formula  functional  RPBE activation energy for NH₃ dissociation from the gas phase [eV]  DFT-RPBE NH₃ dissociation barrier relative to the adsorbed molecule [eV]  NH₃ dissociation TS energy (RPBE) [eV]  RPBE molecular adsorption energy of NH₃ [eV]  RPBE dissociative adsorption energy of NH₃ (adjacent fragments) [eV]
MgZn2-type KNa₂(101̄0) surface  RPBE  1.30  1.61  1.30  -0.32  0.05